First-principles data

* PoSe<sub>3</sub> (Cmcm): HSE06 with spin-orbit coupling HSE06 band gap including spin–orbit coupling 0.14 eV, signed inversion gap at the HSE06 level (positive if normal, negative if inverted) 0.50 eV, topologically nontrivial band gap calculated with HSE06 0.00 eV